Simulation summary

| crystal | space group | theory | result |
|---|---|---|---|
| rhombohedral O8 Rb1 Se2 Tl1 | R-3, #148 | r2SCAN | energy above the convex hull 0.0 meV/atom; cohesive energy (E_coh) 3.52 eV/atom; ρ 4.89 g/cm³; E_form (SOC) -0.961 eV/atom |
| monoclinic C7H13Cl2N3O2 | P21, #4 | r²SCAN+rVV10 | energy above the convex hull 182 meV/atom; cohesive energy (E_coh) 4.37 eV/atom; ρ 1.54 g/cm³ |
| trigonal Ba1 O6 Os1 Te1 | P312, #149 | r2SCAN | energy above the convex hull 38 meV/atom; cohesive energy (E_coh) 4.93 eV/atom; ρ 6.50 g/cm³; E_form (SOC) -1.646 eV/atom |
| monoclinic Ga3 In1 O6 | Cm, #8 | r2SCAN | energy above the convex hull 96 meV/atom; cohesive energy (E_coh) 4.73 eV/atom; ρ 5.97 g/cm³ |
| orthorhombic Ag1 Br5 Mn1 Tl2 | Cmc21, #36 | r²SCAN+U+rVV10 | energy above the convex hull 32 meV/atom; ρ 6.15 g/cm³; E_form (SOC) -0.884 eV/atom |
| tetragonal Ge1 O6 Ti2 | P42/mnm, #136 | r2SCAN | energy above the convex hull 34 meV/atom; cohesive energy (E_coh) 6.16 eV/atom; ρ 4.85 g/cm³ |
| monoclinic C6H22N2O6P2 | P21/c, #14 | r²SCAN+rVV10 | energy above the convex hull 69 meV/atom; cohesive energy (E_coh) 4.14 eV/atom; ρ 1.53 g/cm³ |
| monoclinic I6 Tl3 Y1 | C2, #5 | r²SCAN+rVV10 | energy above the convex hull 42 meV/atom; cohesive energy (E_coh) 3.07 eV/atom; ρ 5.49 g/cm³; E_form (SOC) -0.996 eV/atom |